With r2SCAN meta-GGA, we obtain for AgCuAl₂S₄ (I-42m) a refractive indices for light polarised (across c) of 2.344 and a refractive indices for light polarised (along c) of 2.438. Calculations on ordered Ag₂Se₀.₅S₀.₅ (P4mm) with r2SCAN meta-GGA yield a refractive indices for light polarised (across c) of 2.879 and a refractive indices for light polarised (along c) of 2.560. Calculations on In3SiF7 (Cm) with r2SCAN and r2SCAN+rVV10 yield a refractive indices for light polarised (at θ = 42° from z and φ = 0° from x) of 1.870, a refractive indices for light polarised (along b) of 1.989 and a refractive indices for light polarised (at θ = 48° from z and φ = 180° from x) of 2.030. Calculations on ordered RuSe₀.₅S₁.₅ (P2₁) with r2SCAN meta-GGA yield a refractive indices for light polarised (at θ = 47° from z and φ = 0° from x) of 3.849, a refractive indices for light polarised (along b) of 3.868 and a refractive indices for light polarised (at θ = 43° from z and φ = 180° from x) of 3.898. With r2SCAN meta-GGA, we obtain for GaAlO₃ (R32) a refractive indices for light polarised (across c) of 1.879 and a refractive indices for light polarised (along c) of 1.856. With r2SCAN meta-GGA, we obtain for BaBi₂Ga₂O₇ (C2) a refractive indices for light polarised (at θ = 3° from z and φ = 180° from x) of 1.811, a refractive indices for light polarised (along b) of 1.971 and a refractive indices for light polarised (at θ = 87° from z and φ = 0° from x) of 1.980. With r2SCAN meta-GGA, we obtain for Sr5W3O14 (Cc) a refractive indices for light polarised (along c) of 2.014, a refractive indices for light polarised (along a) of 2.023 and a refractive indices for light polarised (along b) of 2.037. With r2SCAN and r2SCAN+rVV10, we obtain for CuAlGeTe₄ (I-4) a refractive indices for light polarised (across c) of 3.474 and a refractive indices for light polarised (along c) of 3.420. With r2SCAN meta-GGA, we obtain for InSn(BF₄)F₂ (C2) a refractive indices for light polarised (at θ = 6° from z and φ = 0° from x) of 1.569, a refractive indices for light polarised (at θ = 84° from z and φ = 180° from x) of 1.573 and a refractive indices for light polarised (along b) of 1.629. Calculations on Ga₂GeS (I-42d) with r2SCAN meta-GGA yield a refractive indices for light polarised (across c) of 3.278 and a refractive indices for light polarised (along c) of 3.436. With r2SCAN meta-GGA, we obtain for Sr₄BiPO (I4mm) a refractive indices for light polarised (across c) of 2.708 and a refractive indices for light polarised (along c) of 2.614. In the lab, Hf0.5Ti0.5O2 (orthorhombic, Pbcn) shows a refractive index of 2.2 (film, at 550 nm, annealed, XPS Hf:Ti 0.38:0.62). Calculations on ordered Hf₀.₅Ti₀.₅O₂ (I-4m2) with r2SCAN meta-GGA yield a refractive indices for light polarised (across c) of 2.263 and a refractive indices for light polarised (along c) of 2.141. With r2SCAN meta-GGA, we obtain for Ba₂LaInS₅ (Cmc2₁) a refractive indices for light polarised (along a) of 2.372, a refractive indices for light polarised (along b) of 2.327 and a refractive indices for light polarised (along c) of 2.297. With r2SCAN and r2SCAN+rVV10, we obtain for CaNb₂F₁₂ (C2) a refractive indices for light polarised (at θ = 21° from z and φ = 0° from x) of 1.500, a refractive indices for light polarised (along b) of 1.506 and a refractive indices for light polarised (at θ = 69° from z and φ = 180° from x) of 1.507.